Simulation summary

When FeNi3Pt4 [I4/mmm] is calculated with r²SCAN, the absorption of a small sphere in water (400 to 700 nm) is 11 μm²/μm³ and the absorption of a small sphere in water (700 to 1350 nm) is 3.6 μm²/μm³.
When Sc8Si3Te4S [R-3m] is calculated with r²SCAN, the absorption of a small sphere in water (400 to 700 nm) is 15 μm²/μm³ and the absorption of a small sphere in water (700 to 1350 nm) is 5.5 μm²/μm³.
When BiCu3O4 [Pm-3n] is calculated with r2SCAN+U, the absorption of a small sphere in water (400 to 700 nm) is 3.6 μm²/μm³ and the absorption of a small sphere in water (700 to 1350 nm) is 7.5 μm²/μm³.
We ran r²SCAN on ordered Ba0.5Sr0.5Zn2 [Imm2] and found that its absorption of a small sphere in water (400 to 700 nm) is 19 μm²/μm³ and its absorption of a small sphere in water (700 to 1350 nm) is 6.6 μm²/μm³.
When Mg2In6Ga [C2/m] is calculated with r²SCAN, the absorption of a small sphere in water (400 to 700 nm) is 4.7 μm²/μm³ and the absorption of a small sphere in water (700 to 1350 nm) is 1.3 μm²/μm³.
When LaMg3Ga2 [Immm] is calculated with r²SCAN, the absorption of a small sphere in water (400 to 700 nm) is 13 μm²/μm³ and the absorption of a small sphere in water (700 to 1350 nm) is 3.5 μm²/μm³.
We ran r²SCAN on Ca2Zn7 [R-3m] and found that its absorption of a small sphere in water (400 to 700 nm) is 17 μm²/μm³ and its absorption of a small sphere in water (700 to 1350 nm) is 3.8 μm²/μm³.
When TiV3C [Pnma] is calculated with r²SCAN, the absorption of a small sphere in water (400 to 700 nm) is 11 μm²/μm³ and the absorption of a small sphere in water (700 to 1350 nm) is 4.2 μm²/μm³.
We ran r²SCAN on Ba3Au2Al9 [Immm] and found that its absorption of a small sphere in water (400 to 700 nm) is 14 μm²/μm³ and its absorption of a small sphere in water (700 to 1350 nm) is 5.3 μm²/μm³.
We ran r²SCAN on Nb2Si [Pnma] and found that its absorption of a small sphere in water (400 to 700 nm) is 12 μm²/μm³ and its absorption of a small sphere in water (700 to 1350 nm) is 4.2 μm²/μm³.
We ran r²SCAN on HfRhPtIn [F-43m] and found that its absorption of a small sphere in water (400 to 700 nm) is 15 μm²/μm³ and its absorption of a small sphere in water (700 to 1350 nm) is 8.4 μm²/μm³.
When TiOsP [P-62m] is calculated with r²SCAN, the absorption of a small sphere in water (400 to 700 nm) is 10 μm²/μm³ and the absorption of a small sphere in water (700 to 1350 nm) is 4.1 μm²/μm³.